Computed values

Crystal	Space group	Theory	Result
ordered Sn0.5Ge0.5O2	Cmmm	DFT (PBEsol)	unit cell volume (12 atoms) 129.4 Å³
Zr2NiAl	Pmm2	HISS	cell volume V 71.92 Å³; number of formula units Z 1
AlTaO4	P2/c	r2SCAN meta-GGA	unit-cell volume (12 atoms) 120.5 Å³; volume per atom 10.04 Å³
CsHP2O6	C2	r2SCAN meta-GGA	unit cell volume (Z = 2) 312.2 Å³; volume per atom 15.61 Å³
2H-silver ferrite	-	r²SCAN+U	cell volume (Z = 2) 99.84 Å³
InGaN2	R-3m	GFN1-xTB (tight binding)	volume of the conventional unit cell (hexagonal axes) 151.0 Å³; number of formula units Z 3
C18H12N4O4	P-1	r²SCAN+rVV10	volume of the conventional unit cell 714.4 Å³; number of atoms in the cell 76
V4O5F7	P1	r²SCAN+U	unit-cell volume (16 atoms) 198.7 Å³; volume per atom 12.42 Å³
Fr2CdH4	I4/mmm	DFT (PBEsol)	volume of the conventional unit cell (Z = 2) 283.6 Å³
Al3GaTiO8	Cm	HSE06 hybrid DFT	unit cell volume 271.3 Å³; number of formula units Z 2; volume per atom 10.43 Å³
Ba2MnTeO6	Fm-3m	HSE06 hybrid DFT	unit cell volume 554.4 Å³; number of atoms in the cell 40; volume per atom 13.86 Å³
ordered PbGe3.5Si0.5	Cm	r2SCAN meta-GGA	volume of the unit cell (20 atoms) 515.0 Å³; volume per atom 25.75 Å³
Sc5Sb4S	I4/m	PET-OMat-S (machine-learned potential)	cell volume V (Z = 2) 479.7 Å³
RbKLi2Se2	P4mm	DFT-LDA	unit cell volume (6 atoms) 140.9 Å³
La3S4	I-43d	r²SCAN+rVV10	unit-cell volume 663.6 Å³; number of formula units Z 4; volume per atom 23.70 Å³
NaH8BC4O4	C2/c	r²SCAN+rVV10	unit cell volume 619.9 Å³; number of atoms in the cell 72; volume per atom 8.610 Å³